Calculated properties

DFT-LDA predicts that Cd3HgSTe3 (space group P3m1, No. 156) has a unit cell volume of 247.0 Å³, a number of formula units Z of 1 and a volume per atom of 30.87 Å³.